Computed values

When SnGe2O6 in P-31m, No. 162 is calculated with DFT-LDA, the bulk modulus B is 215 GPa.
We ran r2SCAN meta-GGA on Sr6In5Al in Cmmm, No. 65 and found that its bulk modulus B is 31 GPa.
We ran r2SCAN meta-GGA on Ni3CrTe4 in P-43m and found that its bulk modulus B is 44 GPa.
We ran r²SCAN+rVV10 on BaCdSbF in P4/nmm and found that its bulk modulus B is 46 GPa.
We ran PET-OMat-S (machine-learned potential) on Ti4Mo5Al in P4/mmm, No. 123 and found that its bulk modulus B is 164 GPa.
When Ga3BP4 in P-4m2 is calculated with DFT (PBEsol), the bulk modulus B is 100 GPa.
We ran r²SCAN+rVV10 on Zr2Ge2SbTe in P4/nmm, No. 129 and found that its bulk modulus B is 63 GPa.
When half-Heusler titanium cobalt antimonide is calculated with DFT (PBE), the bulk modulus B is 142 GPa.
When LaPt2Al5 in Immm, No. 71 is calculated with r2SCAN meta-GGA, the bulk modulus B is 108 GPa.
We ran DFT (PBE) on CaF2 in Fm-3m and found that its bulk modulus B is 78 GPa. When it is measured, the bulk modulus is 83 GPa (fluorite).
We ran r2SCAN meta-GGA on Ti3Zn7 in C2/m, No. 12 and found that its bulk modulus B is 109 GPa.
When CaLa2Ru6P6 in Immm, No. 71 is calculated with r2SCAN meta-GGA, the bulk modulus B is 108 GPa.
We ran r2SCAN meta-GGA on Cs5AuAs2 in R-3m and found that its bulk modulus B is 17 GPa.
We ran r²SCAN+U on calcite-type iron(III) borate and found that its bulk modulus B is 196 GPa. Experimentally, it has a bulk modulus of 223.5 GPa (trigonal, 298 K, adiabatic, Hill average from measured single-crystal stiffnesses, Brillouin scattering).
We ran r2SCAN meta-GGA on BaPt2Cd4 in P42/mnm, No. 136 and found that its bulk modulus B is 78 GPa.
We ran r2SCAN meta-GGA on Ti2Fe in Cmcm, No. 63 and found that its bulk modulus B is 113 GPa.
We ran r2SCAN meta-GGA on NbCrB in Pnma and found that its bulk modulus B is 273 GPa.
When NaTiF4 in Pbcn, No. 60 is calculated with r²SCAN+U+rVV10, the bulk modulus B is 56 GPa.
We ran r2SCAN meta-GGA on Cu4(NH3)(CN2)2 in P63mc, No. 186 and found that its bulk modulus B is 45 GPa.
We ran PET-OMat-S (machine-learned potential) on Nb4Mo in R-3m and found that its bulk modulus B is 185 GPa.
When EuNiF5 in C2/c, No. 15 is calculated with r²SCAN+U, the bulk modulus B is 80 GPa.
When Cd2MnTe3 in P3m1, No. 156 is calculated with r²SCAN+rVV10, the bulk modulus B is 42 GPa.